Calculated properties

r2SCAN meta-GGA gives Hf6N3Zn (P21/m, no. 11) a main component V_zz of the EFG tensor at Zn of 6.11 ×10²¹ V/m², a Zn-site field-gradient asymmetry parameter of 0.53, a Zn quadrupolar coupling constant C_Q (absolute value) of 18.0 MHz and a highest NQR transition frequency for Zn of 5.15 MHz.
r2SCAN meta-GGA gives FLaPRh (P4/nmm, no. 129) a main component V_zz of the EFG tensor at La of -5.05 ×10²¹ V/m², a La-site field-gradient asymmetry parameter of 0.00, a La quadrupolar coupling constant C_Q (absolute value) of 25.1 MHz, a highest NQR transition frequency for La of 5.39 MHz, a main component V_zz of the EFG tensor at Rh of -2.48 ×10²¹ V/m² and a Rh-site field-gradient asymmetry parameter of 0.00.